Calculations on NbCoRhIr (Pmmm) with r2SCAN meta-GGA (remark: With all its spins parallel, the crystal lies 35 meV per spin above this order in r2SCAN, which is far more than in the model. So its spins don't follow the model, and none of these values can be relied on) yield an average spin moment per Co atom including induced moments of 1.34 Bohr magnetons.

With r2SCAN meta-GGA, we obtain for Ba3ZnIrO6 (#15) an average spin moment per Ir atom including induced moments of 1 Bohr magnetons.

With r²SCAN+U, we obtain for Cs2MnSiO4 (#36) an average spin moment per Mn atom including induced moments of 5 Bohr magnetons.

With r²SCAN+U, we obtain for ScCrO4 (#20) an average spin moment per Cr atom including induced moments of 1 Bohr magnetons.